DFT results

r2SCAN run on Gd2Ge2O7 (P1) finished: spontaneous electric polarisation (P_s) = 19.8 μC/cm², upper-bound estimate of the polarization reversal barrier E_b = 20.0 meV/atom, polar double-well depth (upper bound) = -6.3 meV/atom, upper limit on the intrinsic ferroelectric switching field E_sw = 47.1 MV/cm, energy of the nonpolar reference structure relative to the polar phase = -6.3 meV/atom